Within r2SCAN meta-GGA, SnGeSi2 (space group P-1, No. 2) is found to have a unit cell volume (80 atoms) of 1953 Å³. Within SOGGA, CsNa2Sb (space group Fm-3m, No. 225) is found to have a unit cell volume (Z = 4) of 504.3 Å³ and a volume per atom of 31.52 Å³. In4P2AsN (space group R3m, No. 160) was studied in SevenNet-l3i5 (machine-learned potential), where its unit cell volume (hexagonal axes) equals 581.7 Å³ and its number of atoms in the cell equals 24. Within r2SCAN meta-GGA, Na2Li6Ti12B32I (space group R-3m, No. 166) is found to have a unit cell volume (hexagonal axes) of 1671 Å³, a number of atoms in the cell of 159 and a volume per atom of 10.51 Å³. Within DFT (PBE), cubic Na3Sb (space group Fm-3m, No. 225) is found to have a unit cell volume (16 atoms) of 428.2 Å³. Within Stillinger-Weber (force field), CdHgZn3S5 (space group R3m, No. 160) is found to have a unit cell volume (hexagonal axes) of 652.3 Å³ and a number of formula units Z of 3. Within vdW-DF-cx, orthorhombic LaFeO3 (space group Pnma, No. 62) is found to have a unit cell volume (20 atoms) of 225.0 Å³. Within HSE06 hybrid DFT, FePt4Zn (space group P4/mmm, No. 123) is found to have a unit cell volume of 87.21 Å³, a number of formula units Z of 1 and a volume per atom of 14.53 Å³. Ni3SiO5 (space group P21/m) was studied in r2SCAN+U, where its unit cell volume equals 198.5 Å³ and its number of formula units Z equals 2. Si3CSn2 (space group P3m1, No. 156) was studied in PET-OMat-S (machine-learned potential), where its unit cell volume (6 atoms) equals 127.7 Å³. CaAuZn2Ge (space group I4mm, No. 107) was studied in rMS-RPBEl, where its unit cell volume (10 atoms) equals 196.5 Å³. Zr4Ti4CdAg3 (space group I4mm, No. 107) was studied in rVV10, where its unit cell volume equals 475.0 Å³ and its number of formula units Z equals 2.